{"compound": "Ba2SnPbO6", "space_group": "P4/mmm", "method": "BLYP", "unit cell volume (10 atoms) [Å³]": 168.0}
{"compound": "TaMo", "space_group": "Cmmm", "method": "PBE", "cell volume V [Å³]": 67.57, "number of atoms in the cell": 4, "volume per atom [Å³]": 16.89}
{"compound": "BiSO3F", "space_group": "P21/m", "method": "PBEsol", "conventional cell volume (12 atoms) [Å³]": 209.1, "volume per atom [Å³]": 17.43}
{"compound": "Ge5Si10C", "space_group": "P3m1", "method": "MACE-MPA-0 (machine-learned potential)", "volume of the conventional unit cell [Å³]": 323.5, "number of atoms in the cell": 16, "volume per atom [Å³]": 20.22}